First-principles data

1. SnSiO4 [P21]: DFT (PBEsol) cell volume 215.8 Å³, number of formula units Z 2
2. Br2 K4 N1 Na1 [No. 166]: MACE-MPA-0 (machine-learned potential) (remark: doubtful: it relaxed to a cell whose proportions differ from the given one's by over 8%) conventional cell volume (hexagonal axes, Z = 3) 770.7 Å³
3. Cs2Ag2ZrSe4 [C222]: DFT (PBEsol) volume of the unit cell 549.3 Å³, number of formula units Z 2
4. ordered CdTe0.75Se0.25 [No. 215]: bond-order (force field) conventional cell volume (8 atoms) 258.5 Å³, volume per atom 32.32 Å³
5. Br1 Y1 [No. 11]: r2SCAN+D4 volume of the unit cell (Z = 6) 362.5 Å³, volume per atom 30.21 Å³
6. YPd7Au4 [P-1]: r2SCAN meta-GGA cell volume 198.5 Å³, number of formula units Z 1
7. Ca1 Ni1 O3 [No. 148]: r2SCAN+U+rVV10 volume of the unit cell (hexagonal axes, 30 atoms) 332.1 Å³, volume per atom 11.07 Å³
8. Al1 Fe1 O3 [No. 155]: PBEsol+U unit cell volume (hexagonal axes, 30 atoms) 277.0 Å³, volume per atom 9.233 Å³
9. Ag1 Cl5 Hg1 Rb1 [No. 15]: r2SCAN+rVV10 unit cell volume 904.3 Å³, number of formula units Z 4
10. BN [P42/mcm]: HSEsol cell volume (Z = 8) 171.8 Å³
11. Au1 Mg2 Sr1 [No. 63]: r2SCAN meta-GGA unit cell volume (Z = 4) 419.2 Å³, volume per atom 26.20 Å³
12. Cd1 Ga2 Ge1 N4 [No. 121]: r2SCAN meta-GGA unit cell volume (16 atoms) 195.0 Å³